DFT results

* monoclinic InGaSc₄N₆ (space group Cm): r2SCAN average of the 4 shortest interatomic distances from the Sc site 2.144 Å